DFT results

Calculations on rhombohedral ordered PbS0.25Se0.5Te0.25 in R3m, rhombohedral with r2SCAN yield a cell volume V (hexagonal axes) of 719.7 Å³ and a number of atoms in the cell of 24.